tetragonal ZnGa2SiS6 (space group P-4)
functional: r²SCAN+rVV10
magnetic moment: 0.00 μB/formula unit

hexagonal Mg2Mn3Ge3 (space group P6_3/mcm)
functional: DFT (r2SCAN)
remark: the magnetic order is undecided
net moment: 4.03 μB per formula unit

tetragonal Zr4N5 (space group I4/m)
functional: DFT (r2SCAN)
net moment: 0.00 μB/formula unit

orthorhombic Fe5SbAs3 (space group Imm2)
functional: DFT (r2SCAN)
remark: another spin order may be lower
net magnetic moment: 13.17 μB per formula unit

triclinic Hf2MoO6 (space group P-1)
functional: r²SCAN+U
remark: the magnetic order is undecided
magnetic moment: 2.00 μB per formula unit

orthorhombic CoNiCu2 (space group Imm2)
functional: revTPSS
remark: another spin order may be lower
net moment: 2.13 μB/formula unit

orthorhombic Ir2CoPtAl4 (space group Cmmm)
functional: DFT (r2SCAN)
remark: another spin order may be lower
magnetic moment per formula unit: 1.21 μB

defect chalcopyrite HgGa2Se4 (space group I-4)
functional: r²SCAN+rVV10
total spin moment per formula unit: 0.00 μB

Cu5O2(AsO4)2 (space group P-1)
functional: r²SCAN+U
total spin moment: 0.00 μB/formula unit

cubic BiCr6SbO12 (space group F-43m)
functional: DFT (r2SCAN)
remark: another spin order may be lower
net magnetic moment: 20.0 μB per formula unit

BaMn2Ru4O11 (space group P63mc)
functional: DFT (r2SCAN)
total magnetic moment: 2.00 μB per formula unit

TiVO4 (space group Cm)
functional: r²SCAN+U
total spin moment: 1.00 μB/formula unit

monoclinic SrLaCuCrO5 (space group C2/m)
functional: DFT (r2SCAN)
magnetic moment: 0.00 μB/formula unit

hexagonal CsSmSe2 (space group P6_3/mmc)
functional: DFT (r2SCAN)
remark: 4f moments left out
magnetic moment per formula unit: 0.00 μB

orthorhombic LaBiSe3 (space group Pnma)
functional: r²SCAN+rVV10
total magnetic moment: 0.00 μB/formula unit

rhombohedral PbLaMgTaO6 (space group R3)
functional: DFT (r2SCAN)
net magnetic moment per formula unit: 0.00 μB